* Pd₇Ni (space group Fm3̄m, cubic), neutral Pd vacancy (V_Pd) (next to 12 Pd), Ni-rich environment, 32 atoms per supercell: GGA-PBEsol formation enthalpy 1.42 eV
* Ti₃NTe (space group Cmcm, orthorhombic), neutral Ti vacancy (V_Ti) (site 1 of 2), 30-site supercell, all Δμ = 0 relative to the elemental phases: r²SCAN formation enthalpy 2.17 eV